{"compound": "monoclinic Co1 Rb1 Te3 Ti1", "space_group": "No. 11", "method": "r²SCAN+rVV10", "mean atoms-in-molecules (AIM) basin volume for Rb [Å³]": 28.8, "mean atoms-in-molecules (AIM) basin volume for Co [Å³]": 14.9, "mean atoms-in-molecules (AIM) basin volume for Ti [Å³]": 11.0, "mean atoms-in-molecules (AIM) basin volume for Te [Å³]": 40.0}
{"compound": "orthorhombic Ga2 In1", "space_group": "No. 74", "method": "r2SCAN meta-GGA", "mean atoms-in-molecules (AIM) basin volume for In [Å³]": 24.0, "mean atoms-in-molecules (AIM) basin volume for Ga [Å³]": 19.7}
{"compound": "tetragonal Am1 Cl3 Cs1", "space_group": "No. 127", "method": "r²SCAN+rVV10", "mean atoms-in-molecules (AIM) basin volume for Cs [Å³]": 40.4, "mean atoms-in-molecules (AIM) basin volume for Am [Å³]": 22.9, "mean atoms-in-molecules (AIM) basin volume for Cl [Å³]": 35.2}
{"compound": "monoclinic Na4 S4 Th1", "space_group": "No. 12", "method": "r²SCAN+rVV10", "mean atoms-in-molecules (AIM) basin volume for Na [Å³]": 10.0, "mean atoms-in-molecules (AIM) basin volume for Th [Å³]": 21.0, "mean atoms-in-molecules (AIM) basin volume for S [Å³]": 38.7}
{"compound": "monoclinic C8H20I4N2Pb", "space_group": "No. 14", "method": "r²SCAN+rVV10", "mean atoms-in-molecules (AIM) basin volume for N [Å³]": 12.9, "mean atoms-in-molecules (AIM) basin volume for H [Å³]": 6.1, "mean atoms-in-molecules (AIM) basin volume for Pb [Å³]": 26.6, "mean atoms-in-molecules (AIM) basin volume for C [Å³]": 9.0, "mean atoms-in-molecules (AIM) basin volume for I [Å³]": 53.2}
{"compound": "Ca2HfPt4Ge3", "space_group": "P-4m2", "method": "r2SCAN meta-GGA", "mean atoms-in-molecules (AIM) basin volume for Ca [Å³]": 13.3, "mean atoms-in-molecules (AIM) basin volume for Hf [Å³]": 14.4, "mean atoms-in-molecules (AIM) basin volume for Pt [Å³]": 24.7, "mean atoms-in-molecules (AIM) basin volume for Ge [Å³]": 17.3}
{"compound": "NaGaPo2", "space_group": "I4/mcm", "method": "r²SCAN+rVV10", "mean atoms-in-molecules (AIM) basin volume for Na [Å³]": 11.0, "mean atoms-in-molecules (AIM) basin volume for Ga [Å³]": 18.8, "mean atoms-in-molecules (AIM) basin volume for Po [Å³]": 46.0}
{"compound": "trigonal Cu2 Ga1 O4 Sc1", "space_group": "No. 164", "method": "r2SCAN meta-GGA", "mean atoms-in-molecules (AIM) basin volume for Cu [Å³]": 15.2, "mean atoms-in-molecules (AIM) basin volume for Sc [Å³]": 8.0, "mean atoms-in-molecules (AIM) basin volume for Ga [Å³]": 7.5, "mean atoms-in-molecules (AIM) basin volume for O [Å³]": 12.1}
{"compound": "ZrIn", "space_group": "P4/mmm", "method": "r2SCAN meta-GGA", "mean atoms-in-molecules (AIM) basin volume for Zr [Å³]": 18.4, "mean atoms-in-molecules (AIM) basin volume for In [Å³]": 25.5}
{"compound": "full-Heusler Ni2ZrSn", "method": "r2SCAN meta-GGA", "mean atoms-in-molecules (AIM) basin volume for Ni [Å³]": 14.5, "mean atoms-in-molecules (AIM) basin volume for Zr [Å³]": 13.4, "mean atoms-in-molecules (AIM) basin volume for Sn [Å³]": 19.1}
{"compound": "GdSi2", "space_group": "P6/mmm", "method": "r2SCAN meta-GGA", "mean atoms-in-molecules (AIM) basin volume for Gd [Å³]": 17.6, "mean atoms-in-molecules (AIM) basin volume for Si [Å³]": 20.2}
{"compound": "monoclinic Ag1 Bi3 Sr3", "space_group": "No. 12", "method": "r²SCAN+rVV10", "mean atoms-in-molecules (AIM) basin volume for Sr [Å³]": 21.7, "mean atoms-in-molecules (AIM) basin volume for Ag [Å³]": 26.6, "mean atoms-in-molecules (AIM) basin volume for Bi [Å³]": 47.0}